r²SCAN + spin-orbit coupling predicts that double perovskite barium manganese tungstate (space group Fm-3m, #225) has a magnetocrystalline anisotropy constant of -0.059 MJ/m³ and a magnetic anisotropy energy (MAE) of -0.051 meV per magnetic atom. r²SCAN + spin-orbit coupling predicts that tetragonal Ra$_{2}$MnZn$_{2}$As$_{2}$O$_{2}$ (space group #139) has a magnetocrystalline anisotropy constant of -0.11 MJ/m³ and a magnetic anisotropy energy (MAE) of -0.13 meV per magnetic atom. r²SCAN + spin-orbit coupling predicts that O3-NaCrO$_{2}$ has a magnetocrystalline anisotropy constant of 0.25 MJ/m³ and a magnetic anisotropy energy (MAE) of 0.064 meV per magnetic atom. r²SCAN + spin-orbit coupling predicts that MnSnWO6 (space group P-31c) has a magnetocrystalline anisotropy constant of -0.24 MJ/m³ and a magnetic anisotropy energy (MAE) of -0.16 meV per magnetic atom. r²SCAN + spin-orbit coupling predicts that tetragonal CsLiMnTe$_{2}$ (space group #119) has a magnetocrystalline anisotropy constant of 0.15 MJ/m³ and a magnetic anisotropy energy (MAE) of 0.15 meV per magnetic atom. r²SCAN + spin-orbit coupling gives tetragonal V$_{3}$Al (space group #123) a magnetocrystalline anisotropy constant of 0.095 MJ/m³ and a magnetic anisotropy energy (MAE) of 0.017 meV per magnetic atom. r²SCAN + spin-orbit coupling gives orthorhombic Ag$_{3}$VF$_{8}$ (space group #21) a magnetocrystalline anisotropy constant of 0.079 MJ/m³ and a magnetic anisotropy energy (MAE) of 0.11 meV per magnetic atom. r²SCAN + spin-orbit coupling predicts that hexagonal SrCo$_{2}$Si (space group #194) has a magnetocrystalline anisotropy constant of -0.82 MJ/m³ and a magnetic anisotropy energy (MAE) of -0.20 meV per magnetic atom. r²SCAN + spin-orbit coupling predicts that hexagonal Co$_{3}$Si (space group #194) has a magnetocrystalline anisotropy constant of -4.65 MJ/m³, a magnetic anisotropy energy (MAE) of -0.41 meV per magnetic atom and a spin part of the magnetisation of 1.08 T. r²SCAN + spin-orbit coupling gives Co4Ga3Ge (space group R3) a magnetocrystalline anisotropy constant of 0.27 MJ/m³, a magnetic anisotropy energy (MAE) of 0.042 meV per magnetic atom, a μ₀H_a of 1.8 T, a hardness parameter κ of 1.55, a theoretical maximum energy product of 29 kJ/m³ and a spin part of the magnetisation of 0.38 T. r²SCAN + spin-orbit coupling predicts that rhombohedral Cr$_{2}$CAs (space group #166) has a magnetocrystalline anisotropy constant of -0.66 MJ/m³ and a magnetic anisotropy energy (MAE) of -0.099 meV per magnetic atom. r²SCAN + spin-orbit coupling predicts that cubic NaFeIn$_{2}$F$_{6}$ (space group #225) has a magnetocrystalline anisotropy constant of -0.032 MJ/m³ and a magnetic anisotropy energy (MAE) of -0.031 meV per magnetic atom. r²SCAN + spin-orbit coupling gives monoclinic La$_{2}$Mn$_{2}$C$_{2}$N (space group #12) a magnetocrystalline anisotropy constant of 0.52 MJ/m³ and a magnetic anisotropy energy (MAE) of 0.16 meV per magnetic atom. r²SCAN + spin-orbit coupling predicts that Ti3Nb2In (space group P4/mmm) has a magnetocrystalline anisotropy constant of -0.33 MJ/m³ and a magnetic anisotropy energy (MAE) of -0.075 meV per magnetic atom. r²SCAN + spin-orbit coupling predicts that ReB2-type MnB$_{2}$ (space group #194) has a magnetocrystalline anisotropy constant of -0.16 MJ/m³ and a magnetic anisotropy energy (MAE) of -0.024 meV per magnetic atom. r²SCAN + spin-orbit coupling gives LiMnAsO4 (space group Pnma) a magnetocrystalline anisotropy constant of 0.039 MJ/m³ and a magnetic anisotropy energy (MAE) of 0.020 meV per magnetic atom.